Simulation summary

As2S2.25O0.75 in P21/c, random alloy
functional: r²SCAN+rVV10
remark: The cell didn't keep the structure that is given, since its atoms lie 0.36 Å (rms) from their sites, so its values are those of a distorted form
mean As–S bond distance in the given structure: 2.27 angstrom
mean As–O bond distance in the given structure: 1.81 angstrom

Hg0.758Pb0.242Te in F-43m, random alloy
functional: r²SCAN+rVV10
remark: The cell didn't keep the structure that is given, since its atoms moved up to 2.1 Å from their sites, the atoms of one kind of site moved 0.51 Å together and it was strained by 8%, so its values are those of a distorted form; The semilocal gap was 0.20 eV narrower at other k-points than at the end members' valleys, so the gap is too wide by about that
mean Hg–Te bond distance in the given structure: 2.90 angstrom
mean Pb–Te bond distance in the given structure: 3.17 angstrom

Ga₀.₉₃₃P₀.₀₆₇N in P6₃mc, disordered solid solution
functional: r2SCAN meta-GGA
remark: The cell didn't keep the structure that is given, since its atoms moved up to 0.9 Å from their sites, so its values are those of a distorted form; The semilocal gap was 1.04 eV narrower at other k-points than at the end members' valleys, so the gap is too wide by about that
mean Ga–N bond distance in the given structure: 1.96 angstrom
mean P–N bond distance in the given structure: 1.90 angstrom